- Mg2GeSeBrCl3 in P3m1, No. 156, substitutional sulfur on the chlorine site (S_Cl): r²SCAN+rVV10, against HSE06's band edges dopant acceptor ionisation energy from the valence-band edge 0.67 eV, depth of the deepest CTL from the closest band edge 0.67 eV
- Y2Pt2O7 in Fd-3m, Ca on Y's site: r²SCAN+rVV10, against HSE06's band edges dopant acceptor ionisation energy from the valence-band edge 0.47 eV, depth of the deepest CTL from the closest band edge 0.47 eV